{"compound": "C49 TiSi2", "method": "DFT-r2SCAN", "net spin moment [μB/atom]": 0.0}
{"compound": "VMo2S4", "space_group": "C2/m", "method": "DFT-r2SCAN", "net spin moment [μB/atom]": 0.0}
{"compound": "YSi2", "space_group": "P6/mmm", "method": "DFT-r2SCAN", "net spin moment [μB/atom]": 0.0}
{"compound": "cubic CaGeO3 perovskite", "method": "DFT-r2SCAN", "net spin moment [μB/atom]": 0.0}
{"compound": "Y4ScMg3", "space_group": "P4/mmm", "method": "DFT-r2SCAN", "net spin moment [μB/atom]": 0.0}
{"compound": "NiAs-type FeSb", "space_group": "P63/mmc", "method": "DFT-r2SCAN", "net spin moment [μB/atom]": 0.0}
{"compound": "Cu4Mg8Al3SiSe16", "space_group": "P1", "method": "r2SCANh", "net spin moment [μB/atom]": 0.0}
{"compound": "FeNi7", "space_group": "Fm-3m", "method": "LAK", "net spin moment [μB/atom]": 1.0}
{"compound": "LiCrS2", "space_group": "C2/m", "method": "PBEsol+U", "net spin moment [μB/atom]": 0.0}
{"compound": "LiHoS2", "space_group": "R-3m", "method": "r2SCAN+rVV10", "remark": "4f moments left out", "net spin moment [μB/atom]": 0.0}
{"compound": "Mn(OH)Cl", "space_group": "Pnma", "method": "r2SCAN+U+rVV10", "net spin moment [μB/atom]": 0.0}
{"compound": "CaLa3ZnAl5Th4Si6O10", "space_group": "R3m", "method": "DFT-r2SCAN", "net spin moment [μB/atom]": 0.0}
{"compound": "Ca6In2NS", "space_group": "Fm-3m", "method": "r2SCAN+rVV10", "net spin moment [μB/atom]": 0.0}
{"compound": "Lu6CdSnO12", "space_group": "C2/c", "method": "DFT-HSE06", "net spin moment [μB/atom]": 0.0}
{"compound": "LiGaO2", "space_group": "P41212", "method": "DFT-r2SCAN", "net spin moment [μB/atom]": 0.0}
{"compound": "ThZr2O6", "space_group": "P-1", "method": "DFT-r2SCAN", "net spin moment [μB/atom]": 0.0}
{"compound": "In2SbP", "space_group": "I-42d", "method": "r2SCAN+rVV10", "net spin moment [μB/atom]": 0.0}
{"compound": "V2Mo2O11", "space_group": "P21/c", "method": "DFT-r2SCAN", "net spin moment [μB/atom]": 0.0}
{"compound": "Co4AlIn2Ge", "space_group": "Pmmm", "method": "r2SCAN+rVV10", "net spin moment [μB/atom]": 0.3}
{"compound": "Na2CoAlO4", "space_group": "Pc", "method": "DFT-r2SCAN", "net spin moment [μB/atom]": 0.0}
{"compound": "BaYCo4O7", "space_group": "Cmc21", "method": "r2SCAN+U", "net spin moment [μB/atom]": 0.0}
{"compound": "TaZrTi2O8", "space_group": "P422", "method": "DFT-PBEsol", "net spin moment [μB/atom]": 0.1}
{"compound": "BiTe2", "space_group": "P-3m1", "method": "rev-vdW-DF2", "net spin moment [μB/atom]": 0.0}
{"compound": "Rb2UO4", "space_group": "I4/mmm", "method": "r2SCAN+rVV10", "net spin moment [μB/atom]": 0.0}
{"compound": "KMgBO3", "space_group": "P213", "method": "DFT-HSE06", "net spin moment [μB/atom]": 0.0}
{"compound": "W2CoIr3", "space_group": "R-3m", "method": "DFT-HSE06", "remark": "not the ground state", "net spin moment [μB/atom]": 0.3}
{"compound": "CaPaF6", "space_group": "Fm-3m", "method": "DFT-r2SCAN", "net spin moment [μB/atom]": 0.1}
{"compound": "Ti3Co2Ir", "space_group": "P4/mmm", "method": "DFT-r2SCAN", "net spin moment [μB/atom]": 0.4}
{"compound": "Y4Ag3Al", "space_group": "Pmm2", "method": "DFT-r2SCAN", "net spin moment [μB/atom]": 0.1}
{"compound": "In2Ge", "space_group": "P3m1", "method": "DFT-r2SCAN", "net spin moment [μB/atom]": 0.0}
{"compound": "LaBiO3", "space_group": "R3c", "method": "r2SCAN+rVV10", "net spin moment [μB/atom]": 0.0}
{"compound": "monoclinic ZnAs2", "method": "r2SCAN+rVV10", "net spin moment [μB/atom]": 0.0}